Compound & Symmetry & System & Method & Remark & Result & lab value \\
\hline
monoclinic RbPuP2S7 & P21/c, monoclinic & - & r²SCAN & - & valence-band separation E_v1 − E_v2 within the VBM spin channel 0.00 eV; separation of the valence-band edges of the two spin channels 1.04 eV & - \\
monoclinic Ta3CuAl2 & P2/m, monoclinic & - & PBEsol & without LO-TO splitting & top zone-centre optical mode 360 1/cm & - \\
orthorhombic AlGe & Imm2, orthorhombic & - & r²SCAN & - & Ge NQCC (absolute value) 79.1 MHz; Ge NQR frequency ν_NQR (highest line) 13.1 MHz & - \\
C17H23NO4 & P1 & - & r2SCAN+rVV10 & - & V_zz(N) -14.1 ×10²¹ V/m²; (V_xx − V_yy)/V_zz at the N site 0.71; N NQCC (absolute value) 6.95 MHz; N NQR frequency ν_NQR (highest line) 6.44 MHz & - \\
monoclinic Sr3CaSn4O12 & Pm, monoclinic & - & r²SCAN & - & frequency of the strongest Raman-active phonon 292 1/cm; area percentage of the strongest Raman peak 26; absolute Raman scattering efficiency of the strongest line 38 ×10⁻⁹ per cm per sr; Raman efficiency summed over all modes 150 ×10⁻⁹ per cm per sr; average electronic contribution to the dielectric constant 3.98 & - \\
monoclinic NaTlAgCl3 & P21/m, monoclinic & - & r2SCAN+rVV10 & - & V_zz(Ag) -2.19 ×10²¹ V/m²; (V_xx − V_yy)/V_zz at the Ag site 0.29 & - \\
tetragonal MgGa2SnAs4 & I-42m, tetragonal & - & HSE06 + spin-orbit coupling & - & intrinsic a-axis conductivity normalised by the relaxation time τ at 600 K 6.7e-05 ×10¹⁸ per Ω m s; intrinsic a-axis conductivity normalised by the relaxation time τ at 900 K 0.0046 ×10¹⁸ per Ω m s; intrinsic c-axis conductivity per unit relaxation time (σ_c/τ) at T = 600 K 6.4e-05 ×10¹⁸ per Ω m s; intrinsic c-axis conductivity per unit relaxation time (σ_c/τ) at T = 900 K 0.0044 ×10¹⁸ per Ω m s & - \\
orthorhombic AlCrS3 & Cmc21, orthorhombic & - & r2SCAN+rVV10 & - & crystal density 3.01 g cm⁻³; energy relative to competing phases 13 meV atom⁻¹; cohesion energy 4.49 eV atom⁻¹ & - \\
Sm2Pd2In & P4/mbm & - & r²SCAN & - & λ 0.48; relative contribution of the three lowest phonon branches to λ 21 %; T_c (superconducting, no 4f moments) 0.58 K; anisotropic superconducting T_c neglecting 4f magnetic moments 0.71 K; McMillan superconducting critical temperature in the absence of 4f moments 0.66 K; superconducting transition temperature from the Allen–Dynes equation without 4f moments 0.67 K & - \\
InGaP2 (112) [zincblende (110)] covered by AlInP2 (100) [zincblende (110)], lattice match 3 & - & - & r2SCAN+rVV10 & - & W_sep 2.05 J/m²; shortest interfacial contact distance 2.37 Å; interfacial dipole shift 0.10 eV & - \\
tetragonal LaPdGe & I41md, tetragonal & - & PBEsol & - & frequency of the lowest Γ-point optical mode (negative values denote imaginary frequencies) 61.49 1/cm & - \\
double perovskite Sr2AlTaO6 & Fm-3m, cubic & (100) slab, terminated by Sr2O2 over AlTaO4, from the bulk band edges & r²SCAN & - & conduction band minimum below the vacuum level 0.0 eV & - \\
orthorhombic AgAuTe2 & Immm, orthorhombic & - & HSE06 & - & computed bandgap 0.0 eV & - \\
Hf3Zr2S8Te2 & Cm & - & HSE12 & - & computed bandgap 0.7 eV & - \\
monoclinic TaNbCS2 & C2/m, monoclinic & - & r2SCAN+D3(BJ) & - & avg. NN distance at the S site (3 neighbors) 2.482 Å & - \\
InGaO3 & R-3 & - & HSE06 & - & computed smallest direct gap 3.58 eV; computed band gap including spin-orbit coupling 3.42 eV & InGaO3 (β-Ga2O3 type, C2/m): band gap 3.3 eV (approximate) \\
monoclinic LaInO3 & P21/m, monoclinic & at 600 K & r²SCAN & - & median mean free path (MFP) of heat-conducting phonons 20 nm; median v_g of heat-carrying phonons 2.7 km/s; median relaxation time τ of the heat carriers 7.0 ps & - \\
orthorhombic Ca5ScZn6 & Cmmm, orthorhombic & - & r²SCAN & - & unscreened free-carrier plasma energy ħω_p 4.45 eV; smallest eigenvalue of the unscreened plasma frequency tensor 4.03 eV; lowest plasmon energy ħω_pl 11.79 eV; negative of the ratio of the real to the imaginary part of the permittivity at 633 nm 0.36; solar absorptivity of the opaque material 35 %; visible transmittance T_vis at a film thickness of 10 nm 38 % & - \\
Hf3Au5 & P4/mmm & (110) surface, 9.9 Å film & r²SCAN & - & DOS within ~0.2 eV of E_F 0.429 states/eV per atom & - \\
monoclinic Ti4Ta4W3 & C2/m, monoclinic & (100) slab, 14.4 Å film & PBEsol+DMFT & - & computed bandgap 0.0 eV & - \\
BeP2 & P21/c & - & r²SCAN & without LO-TO splitting & top zone-centre optical mode 663 1/cm & - \\
tetragonal Tl4InBr5 & I4/m, tetragonal & (100) slab, 10.3 Å film & vdW-DF3-opt1 & - & computed bandgap 2.4 eV & - \\
monoclinic Li5GaS4 & P21/m, monoclinic & - & r²SCAN & - & electron Fröhlich parameter α_e 2.10; conduction-band polaron binding energy 96 meV; electron polaron mass 0.83 m_0; hole Fröhlich coupling constant 2.94; hole polaron binding energy 136 meV; effective LO phonon energy ħω_LO 45 meV & - \\
tetragonal NiCu4 & I4/m, tetragonal & - & EAM (force field) & - & frequency of the lowest Γ-point optical mode (negative values denote imaginary frequencies) 154.9 1/cm & - \\